At the r2SCAN+rVV10 shifted to the HSE06 gap level, Fr$_{2}$TaOCl$_{5}$ in I4mm shows a refractive index at 589 nm (across c) of 1.83 and a refractive index at 589 nm (along c) of 1.81.

According to r2SCAN shifted to the HSE06 gap, RbRuO$_{4}$ in I4$_{1}$/a has a refractive index at 589 nm (across c) of 1.94 and a refractive index at 589 nm (along c) of 2.14.

According to r2SCAN shifted to the HSE06 gap, PrBi$_{2}$O$_{4}$I in P4/mmm has a refractive index at 589 nm (across c) of 2.67 and a refractive index at 589 nm (along c) of 2.46.

At the r2SCAN shifted to the HSE06 gap level, LiScSeS in R3m shows a refractive index at 589 nm (across c) of 2.80 and a refractive index at 589 nm (along c) of 2.55.

At the r2SCAN shifted to the HSE06 gap level, K$_{3}$ScIn$_{2}$O$_{6}$ in C2/m shows a refractive index at 589 nm (perpendicular to the ab plane) of 1.84, a refractive index at 589 nm (along b) of 1.93 and a refractive index at 589 nm (along a) of 1.93.

According to r2SCAN+rVV10 shifted to the HSE06 gap, K2AgRhCl6 in P-3m1 has a refractive index at 589 nm (across c) of 1.89 and a refractive index at 589 nm (along c) of 1.92.

At the r2SCAN shifted to the HSE06 gap level, Ba2Cu7(AsO4)6 in P-1 shows a refractive index at 589 nm (at 16° from b) of 1.84, a refractive index at 589 nm (at 21° from a) of 1.90 and a refractive index at 589 nm (at 26° from c) of 1.94.

According to r2SCAN shifted to the HSE06 gap, LiMoS$_{2}$ in P$\bar{1}$ has a refractive index at 589 nm (at 7° from a) of 3.17, a refractive index at 589 nm (nearly perpendicular to the ab plane) of 4.37 and a refractive index at 589 nm (at 6° from b) of 5.63.